## Ra₂ScPuO₆ (Fm3̄m)
r²SCAN results
ΔE to next VB (same spin): 0.01 eV

## kremersite ((NH₄)₂FeCl₅·H₂O)
r²SCAN+U+rVV10 results
ΔE to next VB (same spin): 0.00 eV

## UHSe₂ (R3m)
r²SCAN+rVV10 results
ΔE to next VB (same spin): 0.65 eV

## Ca₂Fe(BO₃)₂ (P1̄)
r²SCAN+U results
ΔE to next VB (same spin): 1.11 eV

## CuFeI4 (I-4)
r²SCAN+U+rVV10 results
ΔE to next VB (same spin): 0.00 eV

## CsCeCo2Cl8 (R-3)
r²SCAN+U+rVV10 results
ΔE to next VB (same spin): 1.56 eV
depth of the opposite-spin valence-band top below the VBM: 1.44 eV

## CrSO₄ (Cmcm)
r²SCAN+U results
ΔE to next VB (same spin): 0.00 eV

## Rb2CuI2Cl2 (Cmce)
r²SCAN+rVV10 results
ΔE to next VB (same spin): 0.00 eV